orthorhombic ZrGe2 (Cmcm) / DFT-r2SCAN / ratio of the second-greatest to the greatest of the three principal plasma energies 0.99 / share of sunlight that a flat surface absorbs 43 % / transmittance of daylight through a film 10 nm thick 17 % / plasmonic quality −ε1/ε2 at 633 nm 0.00 / reflectance at 633 nm 57 % / contrast of the reflectance between polarisations at 633 nm 6 points
monoclinic CuSrAsF7 (P21/c) / DFT-r2SCAN / density 3.63 g/cm³ / energy above competing phases 43 meV/atom / cohesive energy 4.17 eV/atom
WTeS/HfSe2 bilayer / r²SCAN+rVV10 with HSE06 band edges / electron barrier from the lower sheet into the upper 0.364 eV
Pr2Co3OsSi4 (P-4m2) / DFT-r2SCAN / volume 16.2 Å³ per atom